We ran DFT (r2SCAN) on a random alloy of Y0.733Sr0.267Si in Cmcm and found that its formation enthalpy is -0.74 eV per atom.

We ran r2SCAN+rVV10 on CsAs$_5$S$_8$ in Cm, No. 8 and found that its formation enthalpy is -0.28 eV per atom.

We ran hybrid DFT (HSE06) on TiMo$_2$Cr in P4/mmm, No. 123 and found that its formation enthalpy is 0.25 eV per atom.

We ran DFT (r2SCAN) on NdNi2Bi2 in P4/nmm and found that its formation enthalpy is -0.36 eV per atom.

When Zn$_4$BeS$_5$ in I$\bar{4}$m2, No. 119 is calculated with r2SCAN+rVV10, the formation enthalpy is -1.00 eV per atom.

When Sc$_4$CoIr in C2/c, No. 15 is calculated with DFT (r2SCAN), the formation enthalpy is -0.49 eV per atom.

We ran PET-MAD-S 1.6 (machine-learned potential) on SrCa$_2$SSe$_2$ in Immm, No. 71 and found that its formation enthalpy is -2.38 eV per atom.

We ran DFT-PBEsol on Mg$_2$V$_5$B$_{12}$ in R$\bar{3}$m, No. 166 and found that its formation enthalpy is -0.64 eV per atom.

We ran r2SCAN+rVV10 on Cs2LiNbTe4 in Fddd and found that its formation enthalpy is -0.97 eV per atom.

When La2PdGe2 in I41md is calculated with DFT-PBEsol, the formation enthalpy is -0.89 eV per atom.

In experiments on TaCl5 (C2/m), the formation enthalpy is -859 kJ/mol (monoclinic, 298 K). We ran r2SCAN+rVV10, corrected for spin-orbit coupling on tantalum pentachloride (TaCl$_5$) in C2/m, No. 12 and found that its formation enthalpy is -1.65 eV per atom.

When Pt3Sn4 in R-3m is calculated with DFT (r2SCAN), the formation enthalpy is -0.53 eV per atom.

We ran r2SCAN+rVV10 on ScSi$_2$TaO$_8$ in I$\bar{4}$, No. 82 and found that its formation enthalpy is -3.23 eV per atom.

We ran rev-vdW-DF2 on GeP$_4$S$_7$ in P$\bar{3}$m1, No. 164 and found that its formation enthalpy is -0.11 eV per atom.

We ran PET-OMat-S (machine-learned potential) on La$_2$TaNb$_3$Ru$_4$ in C222, No. 21 and found that its formation enthalpy is -0.20 eV per atom.

When U$_4$Pt$_{11}$Ga$_{20}$ in C2/m, No. 12 is calculated with DFT (r2SCAN), the formation enthalpy is -0.71 eV per atom.

We ran DFT (r2SCAN) on BaPdAs$_2$ in Cmcm, No. 63 and found that its formation enthalpy is -0.93 eV per atom.

We ran r2SCAN+U on Cu2Fe5(PO4)6 in P-1 and found that its formation enthalpy is -2.11 eV per atom.

We ran DFT (r2SCAN) on Cs4HgGa12Sb6P4 in I-43m and found that its formation enthalpy is -0.38 eV per atom.

When Mn$_4$Co$_2$SiGe in P$\bar{4}$m2, No. 115 is calculated with DFT (r2SCAN) (remark: doubtful: it includes the strain energy of another functional's geometry), the formation enthalpy is -0.20 eV per atom.

We ran DFT (r2SCAN) on SrSnC in Cmmm, No. 65 and found that its formation enthalpy is 0.04 eV per atom.

When HfTi$_4$S$_4$Se$_6$ in P3m1, No. 156 is calculated with rVV10, the formation enthalpy is -1.25 eV per atom.

We ran DFT-PBEsol on Y$_2$Cu$_3$Si in R$\bar{3}$m, No. 166 and found that its formation enthalpy is -0.37 eV per atom.

We ran DFT (r2SCAN) on In$_3$Ga in Pmmn, No. 59 and found that its formation enthalpy is 0.04 eV per atom.